crystal; space group; theory; result
C11H10Cl2N2; Cc, No. 9; r²SCAN+rVV10; "electron density-of-states effective mass 18 m_e; conduction band effective density of states Nc at 300 K 1.9e+21 cm^-3; splitting between the lowest and second-lowest conduction bands 0.00 eV; mh 9.1 m_e; density of states effective mass of holes 7.5 m_e; 300 K effective density of valence-band states NV 5.1e+20 cm^-3"
Mn5(HAsO4)2(AsO4)2·10H2O; P-1; r²SCAN+U; "electron density-of-states effective mass 0.41 m_e; conduction band effective density of states Nc at 300 K 6.6e+18 cm^-3; energy separation to the next conduction band of the same spin 1.41 eV; opposite-spin CB edge relative to the overall CB minimum 0.02 eV; mh 3.1 m_e; density of states effective mass of holes 3.6 m_e"